Simulation summary

* orthorhombic Ta2Ge (Pnma): DFT-PBE net magnetic moment 0.00 μB per atom
* tetragonal Ta4SiP (P4/mcc): DFT-PBEsol net magnetic moment 0.00 μB per atom